First-principles data

non-crystalline La2O3, hafnium dopant on a lanthanum site, mean over sites by DFT-HSE06 (remark: this method missed its lab check; a learned potential made the glass; only 2 of 5 sites gave a value) → vertical trap level above the valence band edge for q = 0 → +1 2.65 eV, E_c − E_vert(0→+1) 2.22 eV
non-crystalline WO3, rhenium dopant on a tungsten site, mean over sites by DFT-HSE06 (remark: this method missed its lab check; a learned potential made the glass) → vertical trap level above the valence band edge for q = 0 → +1 1.27 eV, E_c − E_vert(0→+1) 2.49 eV, vertical trap level above the valence band edge for q = -1 → 0 2.48 eV, E_c − E_vert(-1→0) 1.28 eV